DFT results

r2SCAN run on Sn3AlTi2 in Amm2 finished: zz component of the Al electric-field-gradient tensor in its principal axis system = -0.94 ×10²¹ V/m², EFG asymmetry parameter η at the Al site = 0.04, magnitude of the Al quadrupole coupling constant = 3.33 MHz, maximum aluminum nuclear quadrupole resonance (NQR) frequency = 0.998 MHz
PBEsol run on Hf4S4Te3Se, two-dimensional structure finished: formation energy per atom = -1.25 eV per atom
HSE06 run on V2Ba2RbF11 in I4/mmm finished: calculated minimum direct band gap = 3.56 eV
r2SCAN run on Zr3C2P in P63/mmc finished: Zr–C nearest-neighbor distance = 2.32 Å, Zr–P nearest-neighbor distance = 2.67 Å
r2SCAN+rVV10 run on Bi2GaRb2Cs in Ibam finished: zz component of the Cs electric-field-gradient tensor in its principal axis system = -13.9 ×10²¹ V/m², EFG asymmetry parameter η at the Cs site = 0.12, magnitude of the Cs quadrupole coupling constant = 1.15 MHz, maximum cesium nuclear quadrupole resonance (NQR) frequency = 0.247 MHz, zz component of the Rb electric-field-gradient tensor in its principal axis system = -5.42 ×10²¹ V/m², EFG asymmetry parameter η at the Rb site = 0.39
HSE06 run on Zn4SeS3 in P-43m, N_Se (remark: further charges may be stable) finished: (+1/0) charge transition level above the VBM = 0.13 eV, (+1/0) charge transition level below the CBM = 2.93 eV, (0/−1) charge transition level above the VBM = 0.15 eV, (0/−1) charge transition level below the CBM = 2.91 eV
r2SCAN run on Ir4AgS8 in C2/m finished: unscreened free-carrier plasma energy ħω_p = 1.84 eV, minimum principal-axis bare plasma energy ħω_p,min = 0.92 eV, energy of the lowest-lying plasmon = 21.86 eV, solar absorptance at zero transmittance = 65 %, luminous transmittance of a 10 nm thick film = 43 %, spectral width of the indefinite-permittivity range = 0.22 eV
r2SCAN+rVV10 run on Tl2SbSe3 in C2/m finished: number of electrons in occupied 4p states per Se atom = 4.5, normalized first moment of the occupied Se 4p projected density of states about EF = -2.70 eV
EAM (force field) run on AuNi2 in I4/mmm finished: Hill-averaged shear modulus GH = 26.64 GPa, aggregate Young's modulus Y (VRH) = 74.87 GPa, elastic constant C11 = 161.2 GPa, elastic constant C12 = 103.1 GPa, elastic constant C13 = 131.2 GPa, elastic constant C33 = 134.4 GPa
HSE06 + spin-orbit coupling run on TiZrSe4 in P2/m finished: relaxation-time-normalized electrical conductivity of the undoped crystal along its most conductive axis at 300 K = 0.028 ×10¹⁸ per Ω m s, relaxation-time-normalized electrical conductivity of the undoped crystal along its most conductive axis at 600 K = 0.81 ×10¹⁸ per Ω m s, relaxation-time-normalized electrical conductivity of the undoped crystal along its most conductive axis at 900 K = 3.4 ×10¹⁸ per Ω m s, undoped conductivity-to-relaxation-time ratio in the second most conductive principal direction at 300 K = 0.023 ×10¹⁸ per Ω m s, undoped conductivity-to-relaxation-time ratio in the second most conductive principal direction at 600 K = 0.74 ×10¹⁸ per Ω m s, undoped conductivity-to-relaxation-time ratio in the second most conductive principal direction at 900 K = 3.2 ×10¹⁸ per Ω m s
r2SCAN run on In2MgY3 in Cmmm finished: real part of the dielectric constant at a wavelength of 633 nm = -1.5, imaginary part of the relative permittivity at 633 nm = 27
PBEsol run on CuY2La in P4/mmm finished: lowest zone-center optical phonon frequency (negative if imaginary) = 76.84 cm-1